Calculated properties

Compound  Symmetry  Method  Remark  Result
Ca3AlO  Pm-3m, no. 221  PBEsol  -  unit cell volume 109.4 Å³; number of atoms in the cell 5
ZrMoV4  F-43m, no. 216  r²SCAN  -  unit cell volume 365.7 Å³; number of formula units Z 4
Fe3GeAl2  P4/mmm, no. 123  HSE06  doubtful: the cell isn't fully relaxed  unit cell volume (Z = 1) 77.89 Å³
W6Fe6C  Fd-3m  r²SCAN  -  unit cell volume 1337 Å³; number of atoms in the cell 104
MgCoC  P42/mmc  r²SCAN  -  unit cell volume 73.20 Å³; number of atoms in the cell 6
SrNiAl4Si2  P4/mmm, no. 123  r²SCAN  -  unit cell volume 141.2 Å³; number of formula units Z 1
TeP2O6Cl2  P-3  r2SCAN+D3(BJ)  -  unit cell volume (Z = 1) 212.7 Å³; volume per atom 19.34 Å³
ordered Zn0.5Cd0.5SnO3  Cm, no. 8  PBE  -  unit cell volume (20 atoms) 282.9 Å³
Hg2SnPbP4  I-4, no. 82  PET-OMat-S (machine-learned potential)  -  unit cell volume (Z = 2) 435.2 Å³
InGaAlSb3  P3m1, no. 156  r²SCAN  -  unit cell volume (6 atoms) 185.6 Å³; volume per atom 30.94 Å³
Ca2SnO4  Pbam  HSE06  -  unit cell volume (14 atoms) 182.1 Å³
Ir5Co3Al8  Amm2  SevenNet-0 (machine-learned potential)  -  unit cell volume 413.8 Å³; number of atoms in the cell 32
TlB3O6  C2, no. 5  r2SCAN+rVV10  -  unit cell volume 233.4 Å³; number of atoms in the cell 20
Na2W2O7  Cmce, no. 64  r2SCAN0  -  unit cell volume (88 atoms) 1245 Å³
K2NaPO4  I-4, no. 82  r²SCAN  -  unit cell volume (16 atoms) 247.0 Å³
Sr2TiNbO6  P4/mmm  AM05  -  unit cell volume (Z = 1) 124.9 Å³; volume per atom 12.49 Å³